Ba2ZnWO6 in Fm-3m by revPBE -> static dielectric constant 53 [experimental value: static permittivity = 28.1 (ceramic, at 8 GHz, sintered at 1340 C)]